Simulation summary

At the r²SCAN+U level, orthorhombic TmVO3 shows a cv at 298 K of 0.359 J g⁻¹ K⁻¹.
According to r2SCAN meta-GGA, X2-Er2SiO5 (space group C2/c) has a cv at 298 K of 0.325 J g⁻¹ K⁻¹.
According to r²SCAN+rVV10, CsHBrCl (space group Ima2) has a cv at 298 K of 0.324 J g⁻¹ K⁻¹.
At the r²SCAN+U level, Y3MnO6 (space group Cmc2_1) shows a cv at 298 K of 0.478 J g⁻¹ K⁻¹.
According to r2SCAN meta-GGA, lithium metaborate dihydrate (space group Pbca) has a cv at 298 K of 1.32 J g⁻¹ K⁻¹.
According to r²SCAN+U, Cs2VF6 (space group Cmcm) has a cv at 298 K of 0.452 J g⁻¹ K⁻¹.
At the r2SCAN meta-GGA level, gallium tantalate (space group Pna2_1) shows a cv at 298 K of 0.352 J g⁻¹ K⁻¹.
At the r²SCAN+rVV10 level, PdPS (space group Pbcn) shows a cv at 298 K of 0.376 J g⁻¹ K⁻¹.
At the r2SCAN meta-GGA level, NaScS2 (space group R-3m) shows a cv at 298 K of 0.689 J g⁻¹ K⁻¹.
According to r2SCAN meta-GGA, Sr2ScAlO5 (space group Cmc21) has a cv at 298 K of 0.533 J g⁻¹ K⁻¹.
At the r²SCAN+rVV10 level, LiI (space group Fm-3m) shows a cv at 298 K of 0.358 J g⁻¹ K⁻¹.
At the r2SCAN meta-GGA level, Ba3PdAl10O20 (space group C2/m) shows a cv at 298 K of 0.524 J g⁻¹ K⁻¹.
At the r²SCAN+rVV10 level, Ba2Cu2ThSe5 (space group C2/m) shows a cv at 298 K of 0.235 J g⁻¹ K⁻¹.
At the r2SCAN meta-GGA level, Zn2P2S7 (space group C2) shows a cv at 298 K of 0.560 J g⁻¹ K⁻¹.
At the r²SCAN+rVV10 level, SbBrO2F6 (space group P2/c) shows a cv at 298 K of 0.574 J g⁻¹ K⁻¹.
At the r²SCAN+rVV10 level, SrGeSe2 (space group Pmc2_1) shows a cv at 298 K of 0.302 J g⁻¹ K⁻¹.
At the r2SCAN meta-GGA level, Mg2Si2AsP3 (space group C2) shows a cv at 298 K of 0.617 J g⁻¹ K⁻¹.